First-principles data

BEEF-vdW run on TaGe [F-43m, no. 216] finished: unit cell volume = 202.6 Å³, number of atoms in the cell = 8, volume per atom = 25.32 Å³
GGA-PBE run on L12 Fe₃Ga finished: volume of the unit cell (4 atoms) = 48.87 Å³, volume per atom = 12.22 Å³
DFT-LDA run on wolfram finished: unit-cell volume = 30.70 Å³, number of atoms in the cell = 2
r²SCAN run on Ca2ScS4 [Cmmm] finished: cell volume V (14 atoms) = 351.0 Å³
PBE+U run on Ba₄CuCrO₆ [Cmcm, no. 63] finished: volume of the conventional unit cell = 886.6 Å³, number of formula units Z = 4
r²SCAN run on TlCuPu₂O₈ [Cmmm, no. 65] finished: volume of the conventional unit cell (Z = 2) = 319.7 Å³
GFN1-xTB (tight binding) run on ordered AlP₀.₂₅As₀.₅Sb₀.₂₅ [R3m, no. 160] finished: cell volume V (hexagonal axes, 24 atoms) = 536.2 Å³
HSE run on NaGaO2 [I-42d] finished: conventional cell volume = 208.6 Å³, number of atoms in the cell = 16, volume per atom = 13.04 Å³
PET-MAD-S 1.6 (machine-learned potential) run on Sc₂ZnS [Cmcm, no. 63] finished: conventional cell volume (Z = 4) = 297.2 Å³
r²SCAN run on NaAgTe [Cmme] (remark: doubtful: it relaxed to a cell whose proportions differ from the given one's by over 8%) finished: unit cell volume = 390.9 Å³, number of atoms in the cell = 12
r²SCAN run on Sr₃PbS [Pm-3m, no. 221] finished: unit-cell volume = 182.3 Å³, number of atoms in the cell = 5
r2SCAN+D4 run on AsP₃O₄F₄ [P1, no. 1] finished: unit cell volume (Z = 1) = 190.4 Å³
SOGGA run on SrPtP6 [C2/m] finished: cell volume = 325.4 Å³, number of atoms in the cell = 16
GGA-PBEsol run on RuPtAl₂ [Cmcm, no. 63] finished: conventional cell volume (16 atoms) = 216.2 Å³
GGA-PBEsol run on PtCoO2 [R-3m] finished: conventional cell volume (hexagonal axes, Z = 3) = 121.1 Å³
r²SCAN run on NbZnCu₄ [F-43m, no. 216] finished: cell volume V = 312.1 Å³, number of formula units Z = 4
PET-OMAD-S (machine-learned potential) run on ordered Na₀.₅Li₀.₅Br [P4/mmm, no. 123] finished: unit cell volume (4 atoms) = 92.96 Å³
GGA-PBE run on Ba₃HfSn₂O₉ [Cmmm, no. 65] finished: unit cell volume (Z = 2) = 438.9 Å³, volume per atom = 14.63 Å³
r2SCAN+rVV10 run on NiGeSe₂ [P4/nmm, no. 129] finished: cell volume V = 168.8 Å³, number of formula units Z = 2
GGA-PBEsol run on MgCdO2 [Pmmn] finished: unit cell volume = 90.26 Å³, number of formula units Z = 2, volume per atom = 11.28 Å³
MACE-MPA-0 (machine-learned potential) run on ilmenite-type CuVO3 [R-3] finished: conventional cell volume (hexagonal axes, Z = 6) = 315.6 Å³
r²SCAN run on LiTa₄B₅ [Cmcm, no. 63] finished: volume of the unit cell (Z = 4) = 443.2 Å³
r2SCAN+D3(BJ) run on C₁₆H₄₈Ge₄Tl₂P₂ [P-1, no. 2] (remark: doubtful: the cell isn't fully relaxed) finished: unit cell volume = 736.5 Å³, number of formula units Z = 1, volume per atom = 10.23 Å³
r2SCAN+rVV10 run on La₇PtBr₁₂ [R-3, no. 148] finished: volume of the conventional unit cell (hexagonal axes, 60 atoms) = 2095 Å³